According to r2SCAN+rVV10, a ZnPtF6(01-12) [R-3]/LaAlO3(10-14) [R-3c] junction has a work of separation of 1.41 J/m², a shortest distance across of 1.89 Å and an interface dipole of 1.59 eV.

At the r²SCAN level, a (110) film of ThIrBi (about 7 Å thick, with Y for the outermost Th) shows a work function of 3.7 eV.

According to r²SCAN, Sn3Ti5P in P6_3/mcm has a colour CIELAB (L*) of 74, a colour CIELAB (a*) of 5, a colour CIELAB (b*) of 1 and a colour CIELAB (C*) of 5.

According to r²SCAN, NbIrCuGa in F-43m has an energy above hull of 85 meV/atom, a cohesive energy of 5.46 eV/atom, a density of 11.88 g/cm³ and a formation energy with spin-orbit coupling of -0.388 eV/atom.

According to r2SCAN+U+rVV10, ordered Cs1.5K0.5CoBr4 in P-3m1 has a net magnetic moment of 0.0 μB per atom.

According to r2SCAN+U, V2FeNaO7 in C2 has a mean Bader basin volume (Na) of 8.5 Å³, a mean Bader basin volume (Fe) of 7.7 Å³, a mean Bader basin volume (V) of 7.4 Å³ and a mean Bader basin volume (O) of 15.6 Å³.

At the r²SCAN level, GaZn2Au8 in C2/m shows a reflectance (450 nm) of 62 %, a reflectance (550 nm) of 70 %, a reflectance (633 nm) of 74 % and a reflectance (650 nm) of 75 %.

According to TASK, Nb2Ti2BaO6 in P4/mmm has a calculated band gap of 0.0 eV.

According to LDA, ScCsTe2 in P6_3/mmc has a calculated smallest direct gap of 1.145 eV.

According to HSE06 + SOC, electrons as charge carriers in wurtz-stannite SnCdAg2S4 has a Seebeck coefficient at 300 K (doping 1e+18 per cm³) of -270 μV/K, a Seebeck coefficient at 300 K (doping 1e+19 per cm³) of -105 μV/K and a Seebeck coefficient at 300 K (doping 1e+20 per cm³) of -28 μV/K.

At the r²SCAN level, Pt8Fe in I4/mmm shows a net magnetic moment of 0.7 μB per atom.

According to r²SCAN, Cs4U3Mo3O20 in P1 has an elastic constant (C44) of 21.7 GPa, an elastic constant (C55) of 11.0 GPa, an elastic constant (C66) of 8.4 GPa, an elastic constant (C14) of -0.3 GPa, an elastic constant (C15) of 5.4 GPa and an elastic constant (C16) of 0.3 GPa.

According to r2SCAN with HSE06 band edges, an As antisite on the P site in BeSiAsP in Cc (in the growth that favours it most) has a formation energy with Fermi level at valence band top (charge 0) of 0.08 eV.

At the r2SCAN+rVV10 level, a BaH2(100) [Pnma]/KZnF3(100) [Pm-3m] junction shows a work of separation of 1.70 J/m², a shortest distance across of 1.66 Å and an interface dipole of -0.62 eV.

At the r²SCAN level, RhZnF6 in R-3 shows a vibrational free energy (50 K) of 53 meV/atom, a vibrational free energy (100 K) of 50 meV/atom, a vibrational free energy (200 K) of 38 meV/atom, a vibrational free energy (298 K) of 18 meV/atom, a vibrational free energy (600 K) of -84 meV/atom and a vibrational free energy (1000 K) of -277 meV/atom.

According to r2SCAN+U, BaZnVF7 in P21/c has a bulk over shear modulus of 2.27, a longitudinal sound speed of 4.66 km/s, a transverse sound speed of 2.45 km/s, a mean sound speed of 2.74 km/s, a Debye temperature of 346 K and a minimum lattice thermal conductivity of 0.95 W/(m K).